tetragonal SrCoF4 (I41/a) by r2SCAN+U => energy above hull 37 meV/atom, density 4.30 g/cm³
(10-14)-oriented rhombohedral Ag4SnP10 surface (R3m), outermost layer 3 P, subsurface Sn by r2SCAN => work function 4.69 eV
beta-sodium tetrahydroborate (P42/nmc) by r2SCANh (remark: in the model cell's axes, which needn't be the real crystal's) => elastic constant C11 44.1 GPa, elastic constant C12 7.5 GPa, elastic constant C13 12.1 GPa, elastic constant C33 49.2 GPa, elastic constant C44 9.9 GPa, elastic constant C66 8.7 GPa
a-As45Se38S17 by r2SCAN with HSE06's shift (remark: a learned potential made the glass; this method failed a lab check: Tauc gap, between like materials) => computed Tauc gap 1.543 eV
MgIn10Se10S6 (P2/m) by r2SCAN+rVV10 => net moment 0.00 μB per atom
benitoite-type KMgP3O9, antisite K on the Mg sublattice by r2SCAN with HSE06 band edges (remark: further charges may be stable) => zero phonon line (electron capture at charge 0) 5.31 eV, relaxation energy (electron capture at charge 0) 1.39 eV, mean phonon energy (electron capture at charge 0) 88 meV, lower bound on the Huang Rhys factor (electron capture at charge 0) 15.8, classical barrier to nonradiative capture (electron capture at charge 0) 2.74 eV, emission peak if radiative (electron capture at charge 0) 3.91 eV
HfTaC2 (R-3m), interstitial Cl by r2SCAN (remark: with one C atom pushed out of its site) => volume that one added Cl atom takes up 23.6 Å³
monoclinic Zr9O10 (C2) by r2SCAN => net moment 0.00 μB per atom
Ag3BiSb2S6 (P-1) by r2SCAN => nearest neighbours (Sb–S) 2.46 Å, nearest neighbours (Ag–S) 2.54 Å, nearest neighbours (Bi–S) 2.67 Å
tetragonal Hf3SiO8 (I-42m), native O interstitial, growth conditions most conducive to defect formation by r2SCAN with HSE06 band edges => formation energy with Fermi level at valence band top (charge +3) 2.38 eV, formation energy with Fermi level at valence band top (charge +2) 2.05 eV, formation energy with Fermi level at valence band top (charge +1) 2.26 eV, formation energy with Fermi level at valence band top (charge 0) 3.36 eV, formation energy with Fermi level at valence band top (charge -1) 6.65 eV, formation energy with Fermi level at valence band top (charge -2) 8.31 eV
tetragonal V2Cr3 (I4/mmm), (110) biaxial strain, ε∥ = +1%, ε⊥ = 0 by r2SCAN => lowest optical phonon at the zone centre (negative if imaginary) 123.2 cm⁻¹
orthorhombic ScCmSe3 (Cmcm) by r2SCAN => largest spin moment within a sphere 6.76 μB
β-nickel pyroarsenate by r2SCAN+U => percent change of axes for 1 percent of volume (a) 0.41, percent change of axes for 1 percent of volume (b) 0.41, percent change of axes for 1 percent of volume (c) 0.24
Li2BaGeSe3S (Cm) by r2SCAN+rVV10 => quadrupole coupling size (Ba) 13.3 MHz, highest NQR line (Ba) 6.75 MHz, field gradient Vzz (Ge) -1.13 ×10²¹ V/m², field gradient's asymmetry (Ge) 0.12, quadrupole coupling size (Ge) 5.36 MHz, highest NQR line (Ge) 0.892 MHz
tetragonal Ag2BeSiS4 (I-4) by HSE06 => computed band gap 3.38 eV
tetragonal Tl2TeI2Br4 (I4/m) by r2SCAN+rVV10 => nearest neighbours (Te–Br) 2.71 Å, nearest neighbours (Te–I) 2.94 Å, nearest neighbours (Tl–Br) 3.48 Å
rhombohedral scandium triiodide (R-3), p-type conduction by HSE06 + SOC => Seebeck coefficient at 900 K (doping 1e+18 per cm³) 678 μV/K, Seebeck coefficient at 900 K (doping 1e+19 per cm³) 479 μV/K, Seebeck coefficient at 900 K (doping 1e+20 per cm³) 284 μV/K, Seebeck coefficient at 900 K (doping 1e+21 per cm³) 104 μV/K
tetragonal Mg2In (I4/mmm) by PET-MAD-S 1.6 (machine-learned potential) => bulk modulus 43 GPa
(1 0 0)-oriented monoclinic PbHg4Zn4Sn3O16 surface (P2) by r2SCAN => surface energy 1.05 J/m²
tetragonal CuGaAl4Se8 (P-42m) by r2SCAN => energy above hull 9 meV/atom, cohesive energy 3.83 eV/atom, density 4.34 g/cm³
monoclinic Cu2Mg3O5 (C2/m) by r2SCAN+U => density 4.83 g/cm³, energy above competing phases 30 meV/atom
cubic Y2ZnGa (Fm-3m) by r2SCAN => electrons per atom (filled shells, Y 4d) 2.3, band centre from the Fermi level (filled shells, Y 4d) -1.93 eV, electrons per atom (filled shells, Zn 3d) 9.9, band centre from the Fermi level (filled shells, Zn 3d) -7.35 eV, electrons per atom (filled shells, Ga 4s) 1.2, band centre from the Fermi level (filled shells, Ga 4s) -6.36 eV
orthorhombic Cr2Ni6Ir (Fmmm) by r2SCAN => sizes of spin moments (with spin-orbit coupling, Cr) 2.44 μB, sizes of spin moments (with spin-orbit coupling, Ni) 0.30 μB, sizes of spin moments (with spin-orbit coupling, Ir) 0.40 μB
tetragonal ordered In0.5Ga0.5P (P-421m), 2/2 SL by PBEsol => hole mass (harmonic mean over directions) 0.458 m_e